SevenNet-0+D3(BJ) (machine-learned potential) run on monoclinic yttrium oxide finished: E_f = -3.64 eV atom⁻¹; vs lab value: Y2O3 (C): formation enthalpy -1905.3 kJ/mol (298 K)
r²SCAN run on Ba2PdScO6 (space group Fm-3m) finished: computed VBM–CBM gap = 0.00 eV